We ran PBEsol on Ga₄Hf₂Mg₂Sc₅B₁₆ (space group No. 166) and found that its unit cell volume (hexagonal axes) is 970.9 Å³, its number of formula units Z is 3 and its volume per atom is 11.16 Å³.

We ran HSE06 on MnIn2S2Se2 (space group P1) and found that its unit cell volume (Z = 1) is 190.7 Å³.

We ran MACE-MPA-0 (machine-learned potential) on RuO₂ (space group No. 136) and found that its unit cell volume is 65.83 Å³ and its number of formula units Z is 2.

We ran EAM (force field) on NiAgW₂ (space group No. 47) and found that its unit cell volume (Z = 1) is 63.50 Å³.

We ran r2SCAN on Y₆Ca₂RaO₁₂ (space group No. 174) and found that its unit cell volume (21 atoms) is 308.3 Å³.

We ran MACE-MPA-0 (machine-learned potential) on NbSe₄ (space group No. 124) and found that its unit cell volume is 230.9 Å³ and its number of atoms in the cell is 10.

We ran GFN1-xTB (tight binding) on Al₂In₂AsP₃ (space group No. 156) and found that its unit cell volume (8 atoms) is 189.6 Å³ and its volume per atom is 23.70 Å³.

When half-Heusler NiErSb is calculated with r2SCAN, the unit cell volume is 246.0 Å³ and the number of formula units Z is 4.

We ran PBE on SnZn₂CdSe₂Te₂ (space group No. 35) and found that its unit cell volume is 497.1 Å³ and its number of atoms in the cell is 16.

When Al₂NiY (space group No. 63) is calculated with PET-OMat (a learned potential that was trained on PBE), at its own relaxed structure and not DFT's, the unit cell volume is 284.8 Å³ and the number of formula units Z is 4.

We ran PBEsol on NbVO₅ (space group No. 12) and found that its unit cell volume is 359.5 Å³, its number of atoms in the cell is 28 and its volume per atom is 12.84 Å³.

When In₂AuZr₂ (space group No. 115) is calculated with r2SCAN, the unit cell volume (Z = 16) is 1791 Å³ and the volume per atom is 22.39 Å³.